r2SCAN + SOC gives electron transport in Sn2Zn2AsP3 [C2] a 300 K Seebeck coefficient when doped to 1e+18 carriers per cubic centimeter of -184 μV/K, a 300 K Seebeck coefficient when doped to 1e+19 carriers per cubic centimeter of -67 μV/K and a 300 K Seebeck coefficient when doped to 1e+20 carriers per cubic centimeter of -90 μV/K.

r²SCAN gives Sc4CaSrO8 [F-43m] (remark: without LO-TO splitting) a top zone-centre optical mode of 648 cm-1.

r²SCAN gives ZrSc2S [R3m] a partial DOS of Sc 3d states at EF per eV and Sc atom of 0.79, a partial DOS of Zr 4d states at EF per eV and Zr atom of 1.12 and a partial DOS of S 3p states at EF per eV and S atom of 0.093.

r²SCAN gives Zr2NbGa [P4/mmm] an interband ε2 at 0.5 eV of 66, an interband ε2 at 0.75 eV of 43, an interband ε2 at 1 eV of 27, an interband ε2 at 1.25 eV of 24, an interband ε2 at 1.5 eV of 23 and an interband ε2 at 2 eV of 21.

r2SCAN+U predicts that CoMgCuF6 [C2/c] has an E_above_hull of 59 meV per atom and a density ρ of 4.32 g cm⁻³.

r2SCAN+rVV10 predicts that CaSr2Se3 [Immm] has a Sr RMS displacement per axis at 0 K of 0.042 angstrom, a Ca RMS displacement per axis at 0 K of 0.053 angstrom and a Se RMS displacement per axis at 0 K of 0.044 angstrom.

r²SCAN predicts that Mn3GeN [Cmcm] has a net magnetic moment μ of 0.00 μB per atom. When Mn3GeN (T4 tetragonal, I4/mcm) is measured, the saturation moment per atom is 0.158 μB (approximate, extrapolated to 0 K and infinite field).

BEEF-vdW predicts that Al7Ag4(001) surface [C2/m] (slab thickness = 13.1 Å) has a calculated band gap of 0.00 eV.

HSE predicts that a neutral Ir vacancy in Zr3Ti2Ir3 [P63/mcm] (32-atom cell, from the pure elements) (remark: doubtful: it includes the strain energy of another functional's geometry) has a formation energy of 3.96 eV.

r2SCAN shifted to the HSE06 gap gives In2CdGeN4 [I-42m] a refractive index perpendicular to the c axis at 589 nm of 2.64 and a refractive index along the c axis at 589 nm of 2.55.

r²SCAN predicts that SrVO3Cl [Pnma] has a maximum polar LO phonon wavenumber of 1041 cm-1.

r²SCAN gives AlNi16Sr2 [R3m] a (ρλ)_max (worst transport axis) of 22.6 ×10⁻¹⁶ Ω m² and a degree of spin polarization of the current of 66 %.